cubic Ag1 La7 Mn8 O24 [Pm-3m, #221] was studied in r2SCAN+U, where its ΔH_f equals -2.79 eV/atom.

monoclinic Ba2 Mo3 O10 [C2/m, #12] was studied in r2SCANh, where its ΔH_f equals -2.51 eV/atom.

Within DFT (PBEsol), YSF [C2/m] is found to have a ΔH_f of -3.00 eV/atom.

A disordered solid solution of SrSi0.125Ge0.875O3 [C2/c, #15] was studied in r2SCAN meta-GGA, where its ΔH_f equals -2.61 eV/atom.

tetragonal Ag1 Cd5 [P4/mmm, #123] was studied in PET-OMAD-S (machine-learned potential), where its ΔH_f equals -0.03 eV/atom.

orthorhombic Cu2 Nb1 S4 Tl1 [Ama2, #40] was studied in DFT-LDA (remark: doubtful: it includes the strain energy of another functional's geometry), where its ΔH_f equals -0.63 eV/atom.

Within r2SCAN+rVV10, monoclinic Rb3 Sb2 Tb1 Te6 [C2/m, #12] is found to have a ΔH_f of -0.95 eV/atom.

Within r2SCAN meta-GGA, cubic Pu1 Sb1 [Fm-3m, #225] is found to have a ΔH_f of -1.04 eV/atom. In the lab, it shows a formation enthalpy of -150 kJ/mol, or -0.77732 eV/atom (298 K).